DFT results

Formula & Space group & Theory & Result \\
\hline
triclinic MgMnB$_2$O$_5$ & P$\bar{1}$, No. 2 & r²SCAN+U & nearest neighbours (B–O) 1.35 Å; nearest neighbours (Mg–O) 2.02 Å; nearest neighbours (Mn–O) 2.05 Å \\
ThP2O6F2 & P-3m1 & r²SCAN+rVV10 & nearest neighbours (P–O) 1.51 Å; nearest neighbours (P–F) 1.56 Å; nearest neighbours (Th–O) 2.30 Å \\
orthorhombic Ba$_3$Ag$_3$Au$_2$ & Cmcm, No. 63 & r2SCAN & nearest neighbours (Ag–Ag) 2.75 Å; nearest neighbours (Ag–Au) 2.81 Å; nearest neighbours (Ba–Au) 3.43 Å \\
triclinic C$_{14}$H$_{14}$CoN$_2$O$_8$ & P$\bar{1}$, No. 2 & r²SCAN+rVV10 & nearest neighbours (H–O) 0.98 Å; nearest neighbours (H–C) 1.08 Å; nearest neighbours (C–O) 1.26 Å; nearest neighbours (N–O) 1.32 Å; nearest neighbours (C–C) 1.33 Å; nearest neighbours (Co–O) 2.06 Å \\
Li5Ti2V5O12 & P1 & r²SCAN+U & nearest neighbours (Ti–O) 1.93 Å; nearest neighbours (Li–O) 1.99 Å; nearest neighbours (V–O) 2.02 Å \\
monoclinic FeC$_6$O$_2$N$_6$H$_8$ & C2/m, No. 12 & r²SCAN+rVV10 & nearest neighbours (O–H) 0.98 Å; nearest neighbours (C–H) 1.09 Å; nearest neighbours (C–N) 1.17 Å; nearest neighbours (Fe–O) 2.08 Å \\
tetragonal ScPtAg$_2$ & I4/mmm, No. 139 & r2SCAN & nearest neighbours (Ag–Ag) 2.76 Å; nearest neighbours (Sc–Pt) 2.76 Å \\
orthorhombic Ca$_2$Pd$_2$Si & Fdd2, No. 43 & r2SCAN & nearest neighbours (Pd–Si) 2.43 Å; nearest neighbours (Ca–Pd) 3.00 Å \\
monoclinic KLaSiSe$_4$ & P2$_1$, No. 4 & r²SCAN+rVV10 & nearest neighbours (Si–Se) 2.24 Å; nearest neighbours (La–Se) 3.02 Å; nearest neighbours (K–Se) 3.35 Å \\
monoclinic In$_4$GaS$_6$ & Cc, No. 9 & r²SCAN+rVV10 & nearest neighbours (Ga–S) 2.26 Å; nearest neighbours (In–S) 2.43 Å \\
BaMgAg2 & R3m & r2SCAN & nearest neighbours (Mg–Ag) 2.79 Å; nearest neighbours (Ag–Ag) 2.83 Å; nearest neighbours (Ba–Mg) 3.41 Å \\
trigonal CsSrMn$_2$Br$_8$ & P$\bar{3}$, No. 147 & r²SCAN+U+rVV10 & nearest neighbours (Mn–Br) 2.44 Å; nearest neighbours (Sr–Br) 3.02 Å; nearest neighbours (Cs–Br) 3.96 Å \\